Simulation summary

With r2SCAN meta-GGA, we obtain for Al4RuY2Ge2 (I4/mmm) a superconducting temperature at other mu star (0.10) of 0.91 K and a superconducting temperature at other mu star (0.16) of 0.12 K.